Simulation summary

crystal & symmetry & system & theory & peak relaxation-time-normalized power factor at 300 K [×10¹⁰ W/(m K² s)] & peak relaxation-time-normalized power factor at 600 K [×10¹⁰ W/(m K² s)] & peak relaxation-time-normalized power factor at 900 K [×10¹⁰ W/(m K² s)] \\
\hline
alpha-CsHF2 & I4/mcm & electrons & r²SCAN with spin–orbit coupling & 3.1 & 8.5 & 15 \\